Simulation summary

[DFT (r2SCAN)] PdAg in I41/amd: N_4d(E_F) of Pd in states/(eV·Pd atom) = 0.29, N_4d(E_F) of Ag in states/(eV·Ag atom) = 0.035
[r²SCAN+rVV10] Y8Sn3Te4S in R-3m: N_4d(E_F) of Y in states/(eV·Y atom) = 0.42, N_5s(E_F) of Sn in states/(eV·Sn atom) = 0.002, N_5p(E_F) of Sn in states/(eV·Sn atom) = 0.11, N_5s(E_F) of Te in states/(eV·Te atom) = 0.002, N_5p(E_F) of Te in states/(eV·Te atom) = 0.059, N_3p(E_F) of S in states/(eV·S atom) = 0.037
[r²SCAN+rVV10] Ba2CaLaS4 in P2/m: N_5d(E_F) of Ba in states/(eV·Ba atom) = 0.46, N_3d(E_F) of Ca in states/(eV·Ca atom) = 0.16, N_5d(E_F) of La in states/(eV·La atom) = 0.63, N_4f(E_F) of La in states/(eV·La atom) = 0.082, N_3p(E_F) of S in states/(eV·S atom) = 0.029
[DFT (r2SCAN)] Pd2Ge in P4/nmm: N_4d(E_F) of Pd in states/(eV·Pd atom) = 0.12, N_4s(E_F) of Ge in states/(eV·Ge atom) = 0.049, N_4p(E_F) of Ge in states/(eV·Ge atom) = 0.20
[DFT (r2SCAN)] Sc5Ga2Sb2 in Cmce: N_3d(E_F) of Sc in states/(eV·Sc atom) = 0.63, N_4s(E_F) of Ga in states/(eV·Ga atom) = 0.006, N_4p(E_F) of Ga in states/(eV·Ga atom) = 0.076, N_5s(E_F) of Sb in states/(eV·Sb atom) = 0.003, N_5p(E_F) of Sb in states/(eV·Sb atom) = 0.023
[DFT (r2SCAN)] CoPdIn2 in P4/mmm: N_3d(E_F) of Co in states/(eV·Co atom) = 0.72, N_4d(E_F) of Pd in states/(eV·Pd atom) = 0.16, N_5s(E_F) of In in states/(eV·In atom) = 0.039, N_5p(E_F) of In in states/(eV·In atom) = 0.19
[DFT (r2SCAN)] MgAg5 in Amm2: N_4d(E_F) of Ag in states/(eV·Ag atom) = 0.035
[DFT (r2SCAN)] Sr2Bi2Ti2OF2 in I4/mmm: N_4d(E_F) of Sr in states/(eV·Sr atom) = 0.012, N_6s(E_F) of Bi in states/(eV·Bi atom) = 0.002, N_6p(E_F) of Bi in states/(eV·Bi atom) = 0.072, N_3d(E_F) of Ti in states/(eV·Ti atom) = 0.16, N_2p(E_F) of O in states/(eV·O atom) = 0.008, N_2p(E_F) of F in states/(eV·F atom) = 0.001
[DFT (r2SCAN)] FePd5Cu6 in Immm: N_3d(E_F) of Fe in states/(eV·Fe atom) = 1.46, N_4d(E_F) of Pd in states/(eV·Pd atom) = 0.31, N_3d(E_F) of Cu in states/(eV·Cu atom) = 0.19
[r²SCAN+rVV10] InBi3 in C222: N_5s(E_F) of In in states/(eV·In atom) = 0.10, N_5p(E_F) of In in states/(eV·In atom) = 0.26, N_6s(E_F) of Bi in states/(eV·Bi atom) = 0.040, N_6p(E_F) of Bi in states/(eV·Bi atom) = 0.45
[DFT (r2SCAN)] CaFeCoB2 in I-4m2: N_3d(E_F) of Ca in states/(eV·Ca atom) = 0.22, N_3d(E_F) of Fe in states/(eV·Fe atom) = 0.88, N_3d(E_F) of Co in states/(eV·Co atom) = 0.67, N_2p(E_F) of B in states/(eV·B atom) = 0.15
[DFT (r2SCAN)] GdNiSb2 in P4/nmm: N_5d(E_F) of Gd in states/(eV·Gd atom) = 0.48, N_4f(E_F) of Gd in states/(eV·Gd atom) = 0.056, N_3d(E_F) of Ni in states/(eV·Ni atom) = 0.79, N_5s(E_F) of Sb in states/(eV·Sb atom) = 0.028, N_5p(E_F) of Sb in states/(eV·Sb atom) = 0.37
[DFT (r2SCAN)] Zn4Ga4Al3 in P-1: N_3d(E_F) of Zn in states/(eV·Zn atom) = 0.012, N_4s(E_F) of Ga in states/(eV·Ga atom) = 0.11, N_4p(E_F) of Ga in states/(eV·Ga atom) = 0.29, N_3p(E_F) of Al in states/(eV·Al atom) = 0.27
[r²SCAN+rVV10] Ba5ScSe6 in C2/m: N_5d(E_F) of Ba in states/(eV·Ba atom) = 0.37, N_3d(E_F) of Sc in states/(eV·Sc atom) = 1.05, N_4p(E_F) of Se in states/(eV·Se atom) = 0.029
[DFT (r2SCAN)] MgIn5 in Cmmm: N_5s(E_F) of In in states/(eV·In atom) = 0.14, N_5p(E_F) of In in states/(eV·In atom) = 0.31
[DFT (r2SCAN)] Cu2AgZn2Ga2 in C2/m: N_3d(E_F) of Cu in states/(eV·Cu atom) = 0.074, N_4d(E_F) of Ag in states/(eV·Ag atom) = 0.067, N_3d(E_F) of Zn in states/(eV·Zn atom) = 0.008, N_4s(E_F) of Ga in states/(eV·Ga atom) = 0.11, N_4p(E_F) of Ga in states/(eV·Ga atom) = 0.33
[r²SCAN+rVV10] Ba2Zn in I4/mmm: N_5d(E_F) of Ba in states/(eV·Ba atom) = 1.12, N_3d(E_F) of Zn in states/(eV·Zn atom) = 0.009
[DFT (r2SCAN)] K2AcRhO5 in Immm: N_4d(E_F) of Rh in states/(eV·Rh atom) = 0.57, N_6d(E_F) of Ac in states/(eV·Ac atom) = 0.031, N_5f(E_F) of Ac in states/(eV·Ac atom) = 0.007, N_2p(E_F) of O in states/(eV·O atom) = 0.12
[DFT (r2SCAN)] Ta2BAs in P63/mmc: N_5d(E_F) of Ta in states/(eV·Ta atom) = 0.34, N_2p(E_F) of B in states/(eV·B atom) = 0.046, N_4s(E_F) of As in states/(eV·As atom) = 0.013, N_4p(E_F) of As in states/(eV·As atom) = 0.051
[r²SCAN+U+rVV10] Ag3MnCl7 in Cm: N_4d(E_F) of Ag in states/(eV·Ag atom) = 0.57, N_3d(E_F) of Mn in states/(eV·Mn atom) = 0.16, N_3p(E_F) of Cl in states/(eV·Cl atom) = 0.40
[DFT (r2SCAN)] Y2Ni16Zn in R3m: N_4d(E_F) of Y in states/(eV·Y atom) = 0.27, N_3d(E_F) of Ni in states/(eV·Ni atom) = 1.14, N_3d(E_F) of Zn in states/(eV·Zn atom) = 0.012
[DFT (r2SCAN)] SrRhZn in P4/nmm: N_4d(E_F) of Sr in states/(eV·Sr atom) = 0.41, N_4d(E_F) of Rh in states/(eV·Rh atom) = 0.27, N_3d(E_F) of Zn in states/(eV·Zn atom) = 0.006
[DFT (r2SCAN)] CrTi3S6 in R-3: N_3d(E_F) of Cr in states/(eV·Cr atom) = 0.51, N_3d(E_F) of Ti in states/(eV·Ti atom) = 0.98, N_3p(E_F) of S in states/(eV·S atom) = 0.095
[DFT (r2SCAN)] TlCd3O4 in Pmn21: N_6s(E_F) of Tl in states/(eV·Tl atom) = 0.62, N_6p(E_F) of Tl in states/(eV·Tl atom) = 0.043, N_4d(E_F) of Cd in states/(eV·Cd atom) = 0.004, N_2p(E_F) of O in states/(eV·O atom) = 0.21
[DFT (r2SCAN)] ScCu2Zn in Fm-3m: N_3d(E_F) of Sc in states/(eV·Sc atom) = 1.25, N_3d(E_F) of Cu in states/(eV·Cu atom) = 0.13, N_3d(E_F) of Zn in states/(eV·Zn atom) = 0.011
[DFT (r2SCAN)] Sr2Ir4ZnSb3 in P-4m2: N_4d(E_F) of Sr in states/(eV·Sr atom) = 0.48, N_5d(E_F) of Ir in states/(eV·Ir atom) = 0.63, N_3d(E_F) of Zn in states/(eV·Zn atom) = 0.012, N_5s(E_F) of Sb in states/(eV·Sb atom) = 0.024, N_5p(E_F) of Sb in states/(eV·Sb atom) = 0.52
[DFT (r2SCAN)] Sr6Zn5In in Cmmm: N_4d(E_F) of Sr in states/(eV·Sr atom) = 0.70, N_3d(E_F) of Zn in states/(eV·Zn atom) = 0.005, N_5s(E_F) of In in states/(eV·In atom) = 0.043, N_5p(E_F) of In in states/(eV·In atom) = 1.10
[DFT (r2SCAN)] Ti4GaPN2 in P-6m2: N_3d(E_F) of Ti in states/(eV·Ti atom) = 0.54, N_4s(E_F) of Ga in states/(eV·Ga atom) = 0.007, N_4p(E_F) of Ga in states/(eV·Ga atom) = 0.15, N_3p(E_F) of P in states/(eV·P atom) = 0.049, N_2p(E_F) of N in states/(eV·N atom) = 0.030
[DFT (r2SCAN)] ThPu2C2 in R-3m: N_6d(E_F) of Th in states/(eV·Th atom) = 0.85, N_5f(E_F) of Th in states/(eV·Th atom) = 0.21, N_6d(E_F) of Pu in states/(eV·Pu atom) = 0.40, N_5f(E_F) of Pu in states/(eV·Pu atom) = 2.19, N_2p(E_F) of C in states/(eV·C atom) = 0.14
[DFT (r2SCAN)] V4Ni5Rh4 in I4/m: N_3d(E_F) of V in states/(eV·V atom) = 1.46, N_3d(E_F) of Ni in states/(eV·Ni atom) = 0.75, N_4d(E_F) of Rh in states/(eV·Rh atom) = 0.51
[DFT (r2SCAN)] La5Ir2AuIn2 in P4/mbm: N_5d(E_F) of La in states/(eV·La atom) = 0.66, N_4f(E_F) of La in states/(eV·La atom) = 0.085, N_5d(E_F) of Ir in states/(eV·Ir atom) = 0.19, N_5d(E_F) of Au in states/(eV·Au atom) = 0.049, N_5s(E_F) of In in states/(eV·In atom) = 0.043, N_5p(E_F) of In in states/(eV·In atom) = 0.43
[DFT (r2SCAN)] YPd5Ga2 in I4/mmm: N_4d(E_F) of Y in states/(eV·Y atom) = 0.24, N_4d(E_F) of Pd in states/(eV·Pd atom) = 0.15, N_4s(E_F) of Ga in states/(eV·Ga atom) = 0.033, N_4p(E_F) of Ga in states/(eV·Ga atom) = 0.26